Computed values

1. Au₂CuSb₄ (R3̄m): r²SCAN+rVV10 unit cell volume (hexagonal axes, 21 atoms) 485.6 Å³, volume per atom 23.12 Å³
2. Ti₂V₂WMo (C2/m): SevenNet-0 (machine-learned potential) unit cell volume 193.7 Å³, number of atoms in the cell 12
3. Au2AsPO6 (Cm): HSE06 unit cell volume (20 atoms) 432.6 Å³, volume per atom 21.63 Å³
4. Y₂AgBi₄ (P4̄m2): r²SCAN+rVV10 unit cell volume (7 atoms) 198.9 Å³
5. RuRh₄Pd₂Hg₃Ga₆ (Pmmm): r2SCAN cell volume (Z = 1) 247.8 Å³
6. HfW₂N (Cmmm): BLYP unit cell volume 122.4 Å³, number of formula units Z 2, volume per atom 15.30 Å³
7. CdHgSeTe (P3m1): PBE conventional cell volume 133.2 Å³, number of formula units Z 1
8. KLaTeS (R3m): r²SCAN+rVV10 conventional cell volume (hexagonal axes) 398.2 Å³, number of atoms in the cell 12
9. TaCo₄Be₃ (P4/mmm): r2SCAN conventional cell volume (8 atoms) 80.00 Å³, volume per atom 10.00 Å³
10. hafnium molybdate (P2₁3): r2SCAN volume of the conventional unit cell 767.8 Å³, number of formula units Z 4
11. BaPbHf₂O₆ (Imm2): r2SCAN volume of the conventional unit cell 286.3 Å³, number of atoms in the cell 20
12. Sc₄Pd₄Cu₄Ga₂AlIn (I4̄2m): r2SCAN unit-cell volume 505.0 Å³, number of formula units Z 2
13. sinoite (disilicon dinitride oxide): PBEsol cell volume V (20 atoms) 239.8 Å³
14. Au7Cd2Ga2 (C2/m): HSE06 cell volume V (Z = 2) 411.7 Å³, volume per atom 18.71 Å³
15. LaYPd₂ (Pm): optPBE-vdW conventional cell volume 97.39 Å³, number of atoms in the cell 4
16. Ni₄ScIn₆SnO₁₆ (P2/m): r²SCANh unit cell volume (Z = 1) 344.4 Å³